Computed values

At the HSE06 hybrid DFT level, Hg2ZnTe3 (Cc, no. 9) shows a calculated electronic band gap of 0.58 eV.
According to r2SCAN meta-GGA, the (0001) facet of MnAl3 (P-6m2, no. 187) has a surface formation energy of 1.42 J/m^2.
At the HSE06 hybrid DFT level, Cd11Zn4ZrTe16 (I-42m, no. 121) shows a calculated electronic band gap of 0.32 eV.
At the HSE06 hybrid DFT level, HfFe4Pd (F-43m) (+2.25% shear strain between [110] and [001]) shows a net magnetic moment μ of 1.73 μB per atom.
According to r2SCAN meta-GGA, Cu2CdSiSe2S2 (C2, no. 5) (absolute temperature 300 K) has a phonon thermal conductivity along the a axis of 3.0 W/(m K), a lattice thermal conductivity along the b axis of 3.3 W/(m K) and a κph ∥ c of 3.5 W/(m K).
At the r2SCAN meta-GGA level, Sr3Ca4Mg (P4/mmm, no. 123) shows an EFG Vzz (Mg) of 0.09 ×10²¹ V/m², an EFG asymmetry parameter η at the Mg site of 0.00, a magnitude of CQ(Mg) of 0.443 MHz and a max. NQR freq. (Mg) of 0.133 MHz.
According to HSE06 hybrid DFT, TlCa5Ge9O24 (Cm, no. 8) has a calculated electronic band gap Eg with SOC included of 1.83 eV, a ρ_calc of 5.21 g/cm³ and an energy relative to the most stable decomposition products of 43 meV per atom.
According to HSE06 hybrid DFT, Nd2BiN (P4/nmm, no. 129) has an intrinsic carrier concentration ni at T = 300 K of 9.9e+19 per cm³, an intrinsic carrier concentration ni at T = 600 K of 1.3e+20 per cm³ and an intrinsic carrier concentration ni at T = 900 K of 1.7e+20 per cm³.
At the r2SCAN meta-GGA level, CaY2Zn3 (P4/mmm, no. 123) shows an Y–Zn nearest-neighbor distance of 3.05 Å and a Ca–Zn nearest-neighbor distance of 3.20 Å.
According to r2SCAN meta-GGA, Zr4RhC2 (Cmcm, no. 63) has a Zr–C nearest-neighbor distance of 2.30 Å and a Zr–Rh nearest-neighbor distance of 2.60 Å.
At the r2SCAN meta-GGA level, MgCrIr2 (P4/mmm, no. 123) shows a bulk modulus B0 of 193 GPa.
According to r2SCAN meta-GGA, Sr3AgAl3Ge2 (P-62m, no. 189) (remark: metallic, and in good metals electrons carry most of the heat) has a ratio of bulk to shear moduli (K/G) of 1.40, a speed of longitudinal sound waves of 4.74 km/s, a transverse sound velocity of 2.86 km/s, an average acoustic velocity of 3.17 km/s, a θ_Debye of 328 K and a lower limit of lattice thermal conductivity of 0.70 W/(m K).
At the r2SCAN+U level, Rb2NaFeF6 (Fm-3m) shows an electron effective mass for density of states calculations of 32 m₀, a 300 K effective density of conduction-band states NC of 4.5e+21 per cm³, a spacing of the two lowest conduction bands in the spin channel of the CBM of 0.00 eV, a hole eff. mass of 10 m₀, a hole density-of-states effective mass of 10 m₀ and an effective density of states in the valence band at 300 K of 8.1e+20 per cm³.
According to SevenNet-l3i5 (machine-learned potential), Rb2LaBiS4 (P2/m) (at 1 GPa) has a V/N of 29.5 Å³ per atom.
At the r2SCAN meta-GGA level, Cd2SnGeP4 (I-4, no. 82) shows a ratio of bulk to shear moduli (K/G) of 1.99, a speed of longitudinal sound waves of 4.97 km/s, a transverse sound velocity of 2.73 km/s, an average acoustic velocity of 3.04 km/s, a θ_Debye of 314 K and a lower limit of lattice thermal conductivity of 0.70 W/(m K).
According to DFT (PBEsol), Zn3CoF8 (C2/m, no. 12) has a formation energy of -2.13 eV/atom.
According to r2SCAN+rVV10, C38H32O4Si4 (P-1, no. 2) has a ΔE(VB1–VB2) of 0.24 eV.
At the r2SCAN meta-GGA level, MgSeO4 (I-4, no. 82) shows an electron effective mass for density of states calculations of 0.66 m₀, a 300 K effective density of conduction-band states NC of 1.4e+19 per cm³, an E_CB2 − E_CB1 of 3.77 eV and a ΔE(VB1–VB2) of 0.00 eV.
According to r2SCAN+U, RbTl2MoF6 (P21/c) has a calculated minimum direct energy gap of 3.11 eV and a calculated electronic band gap Eg with SOC included of 2.90 eV.
At the r2SCAN meta-GGA level, TaNb2Mo3 (P4/mmm, no. 123) shows a DOS at the Fermi level of 0.57 per eV per atom.
According to HSE06 hybrid DFT, a Mo-for-As substitution in NaH4AsO5 (P21/m, no. 11) (1 out of 4) has a calculated largest energy gap near the Fermi level of 2.935 eV, a calculated gap between the highest occupied and lowest unoccupied levels of 2.935 eV, a net μ_spin per cell of 1 μ_B and a max. atomic spin moment ms of 0.488 μ_B.
At the r2SCAN with HSE06 band edges level, C on O's site in Na3AgO2 (Ibam) shows a donor level (+1/0) above Ev of 1.02 eV, a donor ionization energy (+1/0) of 1.26 eV, an acceptor ionization energy (0/−1) of 1.99 eV and an acceptor level (0/−1) below Ec of 0.29 eV.
According to r2SCAN meta-GGA, Co4PtAl5 (P4/mmm) (+3.38% shear strain between [110] and [001]) has a min. optical phonon freq. at Γ (imag. as negative) of 55.85 1/cm.
According to HSE06 hybrid DFT, MgHgS2 (R3m, no. 160) (at the lattice parameters of MgCdS2) has a calculated direct band gap of 1.749 eV.
As measured, Ni3Fe (Pm-3m) has a = 3.54 Å (L1_2). At the r2SCAN meta-GGA level, L12 Ni3Fe (Pm-3m, no. 221) shows a ρ_calc of 8.876 g/cm³, an avg. NN distance rNN of 2.485 Å, a cell length a of 3.514 Å and an average nearest-neighbor distance at the 12-coordinate Fe site of 2.485 Å.
In the lab, UOSe (P4/nmm) shows an ordered moment of 2.2 μB (for U, 4.2 K). At the r2SCAN meta-GGA level, UOSe (P4/nmm, no. 129) shows a max. atomic spin moment ms of 1.732 μ_B.
At the r2SCAN meta-GGA level, Li2AuCd2 (C2/m, no. 12) shows a calculated electronic band gap of 0.00 eV.
At the r2SCAN+rVV10 with HSE06 band edges level, an In interstitial in In2Se3 (Imm2, no. 44) (at the allowed chemical potentials that minimize its formation energy) (remark: further charges may be stable) shows a formation energy (EF = Eg/2) of 1.01 eV.
According to MACE-MPA-0 (machine-learned potential), Ta8In (I4/mmm, no. 139) has a V/N of 18.6 Å³ per atom.
According to r2SCAN meta-GGA, HfTaGa (Fmmm, no. 69) has a bulk modulus B0 of 164 GPa.
According to r2SCAN+rVV10, Im-3m Mo(110) on Fm-3m HfO2(111) (remark: this method failed a lab check: work of separation) has a work of separation of 1.63 J/m^2.
According to r2SCAN+rVV10, amorphous Sb45Ge18S31Se6 (remark: a learned potential made the glass) has a density d of 4.79 g/cm³.